With r2SCAN, we obtain for Pt2NiAl [P4/mmm, No. 123] a CIE L* of 84, an a* (CIELAB colour) of -1, a b* of 3 and a colour coordinate C* (CIELAB) of 3.
With r2SCAN, we obtain for CaAg2Al2 [I4/mmm, No. 139] a CIE L* of 86, an a* (CIELAB colour) of -5, a b* of 11 and a colour coordinate C* (CIELAB) of 12.
Calculations on BaYZn4 [P6/mmm, No. 191] with r2SCAN yield a CIE L* of 74, an a* (CIELAB colour) of -1, a b* of 7 and a colour coordinate C* (CIELAB) of 7.
With r2SCAN+rVV10, we obtain for KPaS2 [R-3m] a CIE L* of 51, an a* (CIELAB colour) of 15, a b* of 16 and a colour coordinate C* (CIELAB) of 22.
Calculations on Mg4In4Ga [I4/mmm, No. 139] with r2SCAN yield a CIE L* of 95, an a* (CIELAB colour) of 1, a b* of -1 and a colour coordinate C* (CIELAB) of 1.
Calculations on PdInGa5 [P4/mmm, No. 123] with r2SCAN yield a CIE L* of 94, an a* (CIELAB colour) of 0.00, a b* of 0.00 and a colour coordinate C* (CIELAB) of 0.00.
Calculations on MoPt2Ag [P4/mmm, No. 123] with r2SCAN yield a CIE L* of 82, an a* (CIELAB colour) of -1, a b* of -2 and a colour coordinate C* (CIELAB) of 2.
With r2SCAN+rVV10, we obtain for VTcSe4 [Cm, No. 8] a CIE L* of 69, an a* (CIELAB colour) of -2, a b* of -4 and a colour coordinate C* (CIELAB) of 5.
With r2SCAN, we obtain for Sc5Ru4Zn [P4/mmm, No. 123] a CIE L* of 71, an a* (CIELAB colour) of -4, a b* of 1 and a colour coordinate C* (CIELAB) of 4.
With r2SCAN, we obtain for Ni3RhSe4 [P-43m, No. 215] a CIE L* of 78, an a* (CIELAB colour) of 3, a b* of 4 and a colour coordinate C* (CIELAB) of 5.
Calculations on Ca2Pd5Ga4 [Fmmm, No. 69] with r2SCAN yield a CIE L* of 82, an a* (CIELAB colour) of -1, a b* of 8 and a colour coordinate C* (CIELAB) of 8.
With r2SCAN, we obtain for Rh2MnAl [P4/mmm, No. 123] a CIE L* of 75, an a* (CIELAB colour) of 1, a b* of 5 and a colour coordinate C* (CIELAB) of 5.
With r2SCAN, we obtain for NaBa2Ag2 [P4/mbm, No. 127] a CIE L* of 75, an a* (CIELAB colour) of 10, a b* of 2 and a colour coordinate C* (CIELAB) of 10.
Calculations on SrAu6In4 [P-6] with r2SCAN yield a CIE L* of 86, an a* (CIELAB colour) of 2, a b* of 6 and a colour coordinate C* (CIELAB) of 6.
Calculations on LaIrSb [I41md] with r2SCAN+rVV10 yield a CIE L* of 74, an a* (CIELAB colour) of 1, a b* of 8 and a colour coordinate C* (CIELAB) of 8.
Calculations on BaSrPd10 [Pmmm, No. 47] with r2SCAN yield a CIE L* of 80, an a* (CIELAB colour) of 3, a b* of 1 and a colour coordinate C* (CIELAB) of 3.
Calculations on Sc4ZnGa3 [R-3m, No. 166] with r2SCAN yield a CIE L* of 80, an a* (CIELAB colour) of 0.00, a b* of 3 and a colour coordinate C* (CIELAB) of 3.
Calculations on Pa2NpO6 [P-3m1, No. 164] with r2SCAN+U yield a CIE L* of 40, an a* (CIELAB colour) of 4, a b* of -4 and a colour coordinate C* (CIELAB) of 6.
Calculations on La4SiPSe2 [P2/m, No. 10] with r2SCAN+rVV10 yield a CIE L* of 58, an a* (CIELAB colour) of 1, a b* of -6 and a colour coordinate C* (CIELAB) of 6.
Calculations on La2NiPd3Ga2 [P3m1] with r2SCAN yield a CIE L* of 75, an a* (CIELAB colour) of -1, a b* of 6 and a colour coordinate C* (CIELAB) of 6.
With r2SCAN, we obtain for D023 HfAl3 [I4/mmm] a CIE L* of 81, an a* (CIELAB colour) of 1, a b* of 2 and a colour coordinate C* (CIELAB) of 2.
Calculations on PdAg3Au2 [P6/mmm] with r2SCAN yield a CIE L* of 83, an a* (CIELAB colour) of -1, a b* of 5 and a colour coordinate C* (CIELAB) of 5.
Calculations on CoPd2Cu [R-3m, No. 166] with r2SCAN yield a CIE L* of 85, an a* (CIELAB colour) of -1, a b* of 2 and a colour coordinate C* (CIELAB) of 2.
Calculations on Ac2SI2 [R-3m, No. 166] with r2SCAN+rVV10 yield a CIE L* of 61, an a* (CIELAB colour) of -10, a b* of 13 and a colour coordinate C* (CIELAB) of 16.
With r2SCAN+rVV10, we obtain for Cs2Ag2Br5 [P4/mmm, No. 123] a CIE L* of 27, an a* (CIELAB colour) of 10, a b* of -7 and a colour coordinate C* (CIELAB) of 12.
With r2SCAN, we obtain for Ag5Sb3 [Cmmm, No. 65] a CIE L* of 85, an a* (CIELAB colour) of 1, a b* of 5 and a colour coordinate C* (CIELAB) of 5.
Calculations on Zr2Nb2Pd [I4/mmm, No. 139] with r2SCAN yield a CIE L* of 83, an a* (CIELAB colour) of 0.00, a b* of 3 and a colour coordinate C* (CIELAB) of 3.
Calculations on TiIr [Cmcm, No. 63] with r2SCAN yield a CIE L* of 79, an a* (CIELAB colour) of 1, a b* of 0.00 and a colour coordinate C* (CIELAB) of 1.
Calculations on RhPd2Zn3 [P4/mmm] with r2SCAN yield a CIE L* of 80, an a* (CIELAB colour) of -2, a b* of 8 and a colour coordinate C* (CIELAB) of 8.
With r2SCAN, we obtain for Sr3Pt4Al4 [I-43m] a CIE L* of 83, an a* (CIELAB colour) of -9, a b* of 13 and a colour coordinate C* (CIELAB) of 15.
Calculations on Ca3Mg7Cu2 [R-3m] with r2SCAN yield a CIE L* of 90, an a* (CIELAB colour) of 1, a b* of 7 and a colour coordinate C* (CIELAB) of 7.
Calculations on LaCoSi2 [R-3m, No. 166] with r2SCAN yield a CIE L* of 72, an a* (CIELAB colour) of -5, a b* of 1 and a colour coordinate C* (CIELAB) of 6.